| formula | space group | functional | result |
|---|---|---|---|
| BeCdSe2 | Pna21 | HSE | cell volume 354.8 Å³; number of atoms in the cell 16; volume per atom 22.18 Å³ |
| Sc6IrAs2 | P-62m | PET-MAD-S 1.6 (machine-learned potential) | unit cell volume 180.6 Å³; number of atoms in the cell 9; volume per atom 20.07 Å³ |
| GeW2O7 | P-1 | r²SCAN | cell volume V (Z = 2) 259.6 Å³; volume per atom 12.98 Å³ |
| MgZnGe2O6 | R3 | GGA-PBEsol | unit cell volume (hexagonal axes) 296.8 Å³; number of formula units Z 3 |